A random alloy of Ta2V0.667Ni0.333O6 (P42/mnm) was studied in r²SCAN+U, where its formation enthalpy equals -2.95 eV per atom. Within r2SCAN, PdIn8Sn2 (C2/m) is found to have a formation enthalpy of -0.08 eV per atom. As measured, AuAl (β) has a formation enthalpy of -77.4 kJ/mol. AuAl (Pnma) (non-spin-polarized) was studied in r2SCAN, where its formation enthalpy equals -0.40 eV per atom. Within r²SCAN+rVV10, Mg2Ga2S2Se3 (P-3m1) is found to have a formation enthalpy of -1.16 eV per atom. La5ScSe6 (C2/m) was studied in r²SCAN+rVV10, where its formation enthalpy equals -2.17 eV per atom. Within PBEsol, IrSbP (P21/c) is found to have a formation enthalpy of -0.60 eV per atom. Within r2SCAN, Y2NiB3 (Pmmm) is found to have a formation enthalpy of -0.51 eV per atom. Y2ZnAl (Imm2) was studied in PET-OMAD-S (machine-learned potential), where its formation enthalpy equals -0.33 eV per atom. Within r2SCAN, KCaSiO3(OH) (P21) is found to have a formation enthalpy of -2.61 eV per atom. Sr2Cu4InGa3 (P-4m2) was studied in r2SCAN, where its formation enthalpy equals -0.30 eV per atom. CaLaIn2 (P4/mmm) was studied in r2SCAN, where its formation enthalpy equals -0.61 eV per atom. Na4Y3BiTe8 (R-3m) was studied in r²SCAN+rVV10, where its formation enthalpy equals -1.34 eV per atom.